Computed values

| Crystal | Space group | Theory | Result |
|---|---|---|---|
| Mn(C3H6O)2(SCN)2 | P-1 | r2SCAN+rVV10 | cell volume V 304.6 Å³; number of formula units Z 1; volume per atom 11.28 Å³ |
| PbBrF | C2/m | r²SCAN | conventional cell volume 314.4 Å³; number of atoms in the cell 12; volume per atom 26.20 Å³ |
| Zr3Ti5Co2Ag6 | I4mm | MACE-MPA-0 (machine-learned potential) | unit cell volume 554.7 Å³; number of formula units Z 2 |
| brannerite-type V2ZnO6 | C2/m | r²SCAN | volume of the unit cell 200.5 Å³; number of atoms in the cell 18 |
| CsHSe | P21/m | LDA | cell volume V (Z = 2) 175.1 Å³; volume per atom 29.18 Å³ |
| BaSrPb4As4 | P2/m | rVV10 | volume of the conventional unit cell 322.8 Å³; number of formula units Z 1 |
| Hf3MgC | Pm-3m | LDA | unit cell volume (5 atoms) 88.51 Å³ |
| Pt3Mn2TiSb3 | C222 | r²SCAN | conventional cell volume (36 atoms) 724.0 Å³ |
| AlNi6Sc2 | P-3m1 | r²SCAN | cell volume 118.6 Å³; number of atoms in the cell 9 |
| TaNbGe2 | Pmm2 | PBEsol | cell volume V 66.28 Å³; number of formula units Z 1 |
| In2Si2O7 | C2/m | r2SCANh | volume of the unit cell 261.6 Å³; number of formula units Z 2 |
| CuNiV | Imm2 | PET-OMat-S (machine-learned potential) | unit cell volume (6 atoms) 70.73 Å³; volume per atom 11.79 Å³ |
| WTaS3Se | P3m1 | LDA | unit cell volume 109.4 Å³; number of formula units Z 1 |
| K2SiO3 | P21/c | r²SCAN | volume of the conventional unit cell (Z = 12) 1200 Å³; volume per atom 16.67 Å³ |
| InMgGaO4 | R3m | LDA | volume of the unit cell (hexagonal axes, 21 atoms) 238.4 Å³ |
| Mo4W5 | I4/mmm | EAM (force field) | cell volume (18 atoms) 285.0 Å³ |
| MoWMgCaO8 | I-4 | PET-OMat-S (machine-learned potential) | unit-cell volume 298.2 Å³; number of atoms in the cell 24 |
| MoSeI | F-43m | r²SCAN | unit cell volume (48 atoms) 1197 Å³; volume per atom 24.93 Å³ |
| Ga2CaBr5Cl | P1 | r2SCAN+rVV10 | cell volume (9 atoms) 282.2 Å³; volume per atom 31.35 Å³ |
| ScSeCl | Pmmn | r2SCAN+rVV10 | unit cell volume (Z = 2) 148.0 Å³ |
| Ni2CaSi | R-3m | rSCAN | cell volume (hexagonal axes, 12 atoms) 201.4 Å³ |
| GaTlF6 | R-3 | r²SCAN | volume of the conventional unit cell (hexagonal axes, Z = 3) 319.7 Å³ |
| rock-salt CaTe | Fm-3m | PBE | cell volume 262.0 Å³; number of atoms in the cell 8; volume per atom 32.75 Å³ |
| Mo2Ba2NO5 | P4/mmm | r2SCAN+rVV10 | unit cell volume 130.5 Å³; number of atoms in the cell 10; volume per atom 13.05 Å³ |